r2SCAN, quasi-harmonic to first order, at constant pressure, with the electrons' part, if any predicts that Al$_5$Ni$_3$Mo$_4$B$_4$ (Pmmm) has a C$_p$(300 K) from r2SCAN of 331 J/(mol K).